First-principles data

zirconium nickel arsenide Zr2NiAs2 [P63/mmc], (10-13)-oriented surface, spin polarization neglected | r²SCAN+rVV10 | surface energy: 1.76 J/m²